DFT results

With r2SCAN+rVV10, we obtain for TiBiS2 (#156) a ΔE_hull of 48 meV atom⁻¹, an E_coh of 4.49 eV atom⁻¹, a N(EF) of 0.63 per eV per atom, an unrenormalised electronic heat capacity coefficient of 5.96 mJ/(mol K²), a volumetric mass density of 6.33 g/cm3 and a formation energy with SOC of -1.101 eV atom⁻¹. Calculations on Zn8AgCa3 (#160) with r2SCAN yield a ΔE_hull of 59 meV atom⁻¹, an E_coh of 1.97 eV atom⁻¹, a N(EF) of 0.37 per eV per atom, an unrenormalised electronic heat capacity coefficient of 10.6 mJ/(mol K²) and a volumetric mass density of 5.67 g/cm3. Calculations on PtNi7As2 (#139) with r2SCAN yield a ΔE_hull of 66 meV atom⁻¹, an E_coh of 4.52 eV atom⁻¹, a N(EF) of 0.75 per eV per atom, an unrenormalised electronic heat capacity coefficient of 17.6 mJ/(mol K²), a volumetric mass density of 9.95 g/cm3 and a formation energy with SOC of -0.124 eV atom⁻¹. Calculations on SnZn2Y (#123) with r2SCAN yield a ΔE_hull of 125 meV atom⁻¹, an E_coh of 2.99 eV atom⁻¹, a N(EF) of 0.28 per eV per atom, an unrenormalised electronic heat capacity coefficient of 2.60 mJ/(mol K²), a volumetric mass density of 6.86 g/cm3 and a formation energy with SOC of -0.410 eV atom⁻¹. With r2SCAN+rVV10, we obtain for La3SbSe2 (#71) a ΔE_hull of 8 meV atom⁻¹, an E_coh of 5.50 eV atom⁻¹, a N(EF) of 0.49 per eV per atom, an unrenormalised electronic heat capacity coefficient of 6.90 mJ/(mol K²), a volumetric mass density of 6.35 g/cm3 and a formation energy with SOC of -2.021 eV atom⁻¹. Calculations on Pd8P2S (#12) with r2SCAN yield a ΔE_hull of 97 meV atom⁻¹, an E_coh of 4.23 eV atom⁻¹, a N(EF) of 0.52 per eV per atom, an unrenormalised electronic heat capacity coefficient of 13.4 mJ/(mol K²) and a volumetric mass density of 9.68 g/cm3. Calculations on NiCoVS4 (Imma) with r2SCAN yield a ΔE_hull of 65 meV atom⁻¹, an E_coh of 4.42 eV atom⁻¹, a N(EF) of 0.64 per eV per atom, an unrenormalised electronic heat capacity coefficient of 10.64 mJ/(mol K²) and a volumetric mass density of 4.56 g/cm3. With r2SCAN, we obtain for Cu4PdCa2Ge3 (#115) a ΔE_hull of 73 meV atom⁻¹, an E_coh of 3.93 eV atom⁻¹, a N(EF) of 0.38 per eV per atom, an unrenormalised electronic heat capacity coefficient of 8.9 mJ/(mol K²) and a volumetric mass density of 6.37 g/cm3. Calculations on Mn3Tl2S6 (#12) with r2SCAN yield a ΔE_hull of 4 meV atom⁻¹, an E_coh of 3.62 eV atom⁻¹, a N(EF) of 0.38 per eV per atom, an unrenormalised electronic heat capacity coefficient of 9.9 mJ/(mol K²), a volumetric mass density of 5.30 g/cm3 and a formation energy with SOC of -0.722 eV atom⁻¹. Calculations on ordered ScIn0.5Al2.5 (#38) with r2SCAN yield a ΔE_hull of 97 meV atom⁻¹, an E_coh of 3.92 eV atom⁻¹, a N(EF) of 0.47 per eV per atom, an unrenormalised electronic heat capacity coefficient of 4.48 mJ/(mol K²) and a volumetric mass density of 3.89 g/cm3. Calculations on Ba6Pt2NBr3 (C2/m) with r2SCAN+rVV10 yield a ΔE_hull of 31 meV atom⁻¹, an E_coh of 4.34 eV atom⁻¹, a N(EF) of 0.44 per eV per atom, an unrenormalised electronic heat capacity coefficient of 12.5 mJ/(mol K²), a volumetric mass density of 6.16 g/cm3 and a formation energy with SOC of -1.408 eV atom⁻¹. With r2SCAN+U, we obtain for ScNi2Ac3O9 (#164) a ΔE_hull of 25 meV atom⁻¹, a N(EF) of 0.05 per eV per atom, an unrenormalised electronic heat capacity coefficient of 1.8 mJ/(mol K²), a volumetric mass density of 8.79 g/cm3 and a formation energy with SOC of -2.927 eV atom⁻¹. With r2SCAN, we obtain for Al5Mn (#182) a ΔE_hull of 43 meV atom⁻¹, an E_coh of 3.64 eV atom⁻¹, a N(EF) of 0.39 per eV per atom, an unrenormalised electronic heat capacity coefficient of 5.46 mJ/(mol K²) and a volumetric mass density of 3.52 g/cm3. With r2SCAN, we obtain for NiIr2Sn4 (R-3m) a ΔE_hull of 49 meV atom⁻¹, an E_coh of 4.79 eV atom⁻¹, a N(EF) of 0.41 per eV per atom, an unrenormalised electronic heat capacity coefficient of 6.79 mJ/(mol K²), a volumetric mass density of 11.05 g/cm3 and a formation energy with SOC of -0.216 eV atom⁻¹. With r2SCAN, we obtain for InPt4Sc3 (#166) a ΔE_hull of 0.0 meV atom⁻¹, an E_coh of 5.83 eV atom⁻¹, a N(EF) of 0.49 per eV per atom, an unrenormalised electronic heat capacity coefficient of 9.20 mJ/(mol K²), a volumetric mass density of 12.09 g/cm3 and a formation energy with SOC of -1.140 eV atom⁻¹. With r2SCAN, we obtain for Zn3Mn4Sc2C3 (#15) a ΔE_hull of 0.0 meV atom⁻¹, an E_coh of 4.35 eV atom⁻¹, a N(EF) of 0.60 per eV per atom, an unrenormalised electronic heat capacity coefficient of 16.9 mJ/(mol K²) and a volumetric mass density of 6.11 g/cm3. Calculations on HgAg4Cl7 (#2) with r2SCAN+rVV10 yield a ΔE_hull of 9 meV atom⁻¹, an E_coh of 2.58 eV atom⁻¹, a N(EF) of 0.36 per eV per atom, an unrenormalised electronic heat capacity coefficient of 10.3 mJ/(mol K²), a volumetric mass density of 5.33 g/cm3 and a formation energy with SOC of -0.696 eV atom⁻¹. With r2SCAN, we obtain for Hf5Si4 (#92) a ΔE_hull of 6 meV atom⁻¹, an E_coh of 6.45 eV atom⁻¹, a N(EF) of 0.51 per eV per atom, an unrenormalised electronic heat capacity coefficient of 10.89 mJ/(mol K²), a volumetric mass density of 10.5 g/cm3 and a formation energy with SOC of -0.847 eV atom⁻¹. Calculations on Mn3VP4 (#6) with r2SCAN yield a ΔE_hull of 10 meV atom⁻¹, an E_coh of 4.13 eV atom⁻¹, a N(EF) of 0.42 per eV per atom, an unrenormalised electronic heat capacity coefficient of 7.92 mJ/(mol K²) and a volumetric mass density of 5.29 g/cm3. With r2SCAN, we obtain for CaLaAgGa (F-43m) a ΔE_hull of 35 meV atom⁻¹, an E_coh of 3.39 eV atom⁻¹, a N(EF) of 0.70 per eV per atom, an unrenormalised electronic heat capacity coefficient of 6.60 mJ/(mol K²) and a volumetric mass density of 5.67 g/cm3. With r2SCAN, we obtain for Rh7Mg3P4 (#12) a ΔE_hull of 42 meV atom⁻¹, an E_coh of 4.83 eV atom⁻¹, a N(EF) of 0.43 per eV per atom, an unrenormalised electronic heat capacity coefficient of 14.1 mJ/(mol K²) and a volumetric mass density of 7.52 g/cm3. With r2SCAN, we obtain for In3Cu2Mg4 (#12) a ΔE_hull of 52 meV atom⁻¹, an E_coh of 2.51 eV atom⁻¹, a N(EF) of 0.30 per eV per atom, an unrenormalised electronic heat capacity coefficient of 6.30 mJ/(mol K²) and a volumetric mass density of 5.24 g/cm3. Calculations on SrFeP (P4/nmm) with r2SCAN+rVV10 yield a ΔE_hull of 136 meV atom⁻¹, an E_coh of 4.21 eV atom⁻¹, a N(EF) of 0.46 per eV per atom, an unrenormalised electronic heat capacity coefficient of 3.27 mJ/(mol K²) and a volumetric mass density of 4.27 g/cm3. Calculations on HfNb2Al2 (P4/mbm) with r2SCAN yield a ΔE_hull of 50 meV atom⁻¹, an E_coh of 5.66 eV atom⁻¹, a N(EF) of 0.56 per eV per atom, an unrenormalised electronic heat capacity coefficient of 6.60 mJ/(mol K²), a volumetric mass density of 7.79 g/cm3 and a formation energy with SOC of -0.381 eV atom⁻¹. With r2SCAN, we obtain for PuPd5 (Cmmm) a ΔE_hull of 0.0 meV atom⁻¹, an E_coh of 4.48 eV atom⁻¹, a N(EF) of 0.63 per eV per atom, an unrenormalised electronic heat capacity coefficient of 8.88 mJ/(mol K²), a volumetric mass density of 12.92 g/cm3 and a formation energy with SOC of -0.548 eV atom⁻¹. With r2SCAN, we obtain for Ti8MnAl2 (Immm) a ΔE_hull of 58 meV atom⁻¹, an E_coh of 4.54 eV atom⁻¹, a N(EF) of 0.68 per eV per atom, an unrenormalised electronic heat capacity coefficient of 17.6 mJ/(mol K²) and a volumetric mass density of 4.52 g/cm3. With r2SCAN, we obtain for Mn3CrTa2 (#166) a ΔE_hull of 29 meV atom⁻¹, an E_coh of 4.91 eV atom⁻¹, a N(EF) of 0.72 per eV per atom, an unrenormalised electronic heat capacity coefficient of 10.14 mJ/(mol K²), a volumetric mass density of 11.56 g/cm3 and a formation energy with SOC of -0.064 eV atom⁻¹. Calculations on Zn2PdCa8 (#12) with r2SCAN yield a ΔE_hull of 53 meV atom⁻¹, an E_coh of 2.35 eV atom⁻¹, a N(EF) of 1.05 per eV per atom, an unrenormalised electronic heat capacity coefficient of 27.2 mJ/(mol K²) and a volumetric mass density of 2.71 g/cm3. With r2SCAN+rVV10, we obtain for RhNd4Br5 (#12) a ΔE_hull of 23 meV atom⁻¹, a N(EF) of 0.44 per eV per atom, an unrenormalised electronic heat capacity coefficient of 10.4 mJ/(mol K²) and a volumetric mass density of 5.66 g/cm3. Calculations on Al4RhCa (#51) with r2SCAN yield a ΔE_hull of 26 meV atom⁻¹, an E_coh of 4.29 eV atom⁻¹, a N(EF) of 0.25 per eV per atom, an unrenormalised electronic heat capacity coefficient of 3.48 mJ/(mol K²) and a volumetric mass density of 3.77 g/cm3. Calculations on IrPd3Al4 (P4/mmm) with r2SCAN yield a ΔE_hull of 33 meV atom⁻¹, an E_coh of 5.15 eV atom⁻¹, a N(EF) of 0.28 per eV per atom, an unrenormalised electronic heat capacity coefficient of 5.28 mJ/(mol K²), a volumetric mass density of 9.18 g/cm3 and a formation energy with SOC of -0.911 eV atom⁻¹. Calculations on Sr2Pt3Ga4Ge (P-4m2) with r2SCAN yield a ΔE_hull of 38 meV atom⁻¹, an E_coh of 4.39 eV atom⁻¹, a N(EF) of 0.47 per eV per atom, an unrenormalised electronic heat capacity coefficient of 11.2 mJ/(mol K²), a volumetric mass density of 9.20 g/cm3 and a formation energy with SOC of -0.788 eV atom⁻¹.